First-principles data

With GGA-PBEsol, we obtain for LiCa4Ni3N4 (Pccm) (remark: the magnetic order is undecided) a largest local moment of 0.21 Bohr magnetons, a Js of 0.00 T, a Fermi-level spin polarization magnitude of 0.00 % and an energy gain of the FM state over the most stable alternative spin configuration of -1 meV per magnetic atom.
Calculations on ZnMnGeO4 (Pnma) with r2SCAN+U+rVV10 yield a largest local moment of 4.22 Bohr magnetons, a Js of 0.00 T and an energy gain of the FM state over the most stable alternative spin configuration of -16 meV per magnetic atom.
With r2SCAN0, we obtain for Ba16MnZr7O32 (P4/mmm) (remark: the magnetic order is undecided) a largest local moment of 2.74 Bohr magnetons and a Js of 0.04 T.
Calculations on SrLaO2(O2) (Cm) with r²SCAN (remark: the magnetic order is undecided) yield a largest local moment of 0.32 Bohr magnetons, a Js of 0.12 T and an energy gain of the FM state over the most stable alternative spin configuration of 0.0 meV per magnetic atom.
With r2SCAN+U+rVV10, we obtain for Cr2SnO5 (Cc) a largest local moment of 2.39 Bohr magnetons, a Js of 0.00 T and an energy gain of the FM state over the most stable alternative spin configuration of -10 meV per magnetic atom.
Calculations on MnSiN2 (I-42d) with r²SCAN yield a largest local moment of 3.79 Bohr magnetons, a Js of 0.00 T and an energy gain of the FM state over the most stable alternative spin configuration of -351 meV per magnetic atom.
With r2SCAN+U, we obtain for LaMnO3 (P6_3cm) (remark: the magnetic order is undecided) a largest local moment of 3.32 Bohr magnetons, a Js of 0.00 T, a Fermi-level spin polarization magnitude of 0.00 % and an energy gain of the FM state over the most stable alternative spin configuration of 0.0 meV per magnetic atom. Experiment gives LaMnO3 (orthorhombic, Pnma) an ordered moment of 3.7 μB (for Mn, 4.2 K).
Calculations on HfV3O8 (Pc) with r2SCAN+U (remark: the magnetic order is undecided) yield a largest local moment of 0.79 Bohr magnetons, a Js of 0.09 T and an energy gain of the FM state over the most stable alternative spin configuration of -4 meV per magnetic atom.
With r2SCAN+U, we obtain for BaDy2NiO5 (Immm) (remark: 4f moments left out) a largest local moment of 1.60 Bohr magnetons, a Js of 0.00 T and an energy gain of the FM state over the most stable alternative spin configuration of -58 meV per magnetic atom.
With r²SCAN, we obtain for Ho3VO6 (R-3) (remark: 4f moments left out; the magnetic order is undecided) a largest local moment of 1.58 Bohr magnetons, a Js of 0.18 T and an energy gain of the FM state over the most stable alternative spin configuration of 0.0 meV per magnetic atom.
With r²SCAN, we obtain for La11V4O26 (P-1) (remark: the magnetic order is undecided) a largest local moment of 0.36 Bohr magnetons, a Js of 0.02 T, a Fermi-level spin polarization magnitude of 100 % and an energy gain of the FM state over the most stable alternative spin configuration of 0.0 meV per magnetic atom.
Calculations on Fe8C (I4/mmm) with r²SCAN yield a largest local moment of 3.02 Bohr magnetons, a Js of 2.34 T, a Fermi-level spin polarization magnitude of 17 % and an energy gain of the FM state over the most stable alternative spin configuration of 238.9 meV per magnetic atom.
With r2SCAN+rVV10, we obtain for Ru3Se5F2 (Cm) a largest local moment of 0.63 Bohr magnetons, a Js of 0.00 T, a Fermi-level spin polarization magnitude of 0.00 % and an energy gain of the FM state over the most stable alternative spin configuration of -8 meV per magnetic atom.
Calculations on Sc7Co8Sn7 (R3) with r²SCAN yield a largest local moment of 1.55 Bohr magnetons, a Js of 0.00 T, a Fermi-level spin polarization magnitude of 0.00 % and an energy gain of the FM state over the most stable alternative spin configuration of -37 meV per magnetic atom.
Calculations on CuRu3O8 (Cmmm) with r2SCAN+U yield a largest local moment of 0.99 Bohr magnetons, a Js of 0.11 T and a Fermi-level spin polarization magnitude of 53 %.
Calculations on AlCO4 (P-1) with r2SCAN+rVV10 yield a largest local moment of 0.57 Bohr magnetons, a Js of 0.03 T and an energy gain of the FM state over the most stable alternative spin configuration of -10 meV per magnetic atom.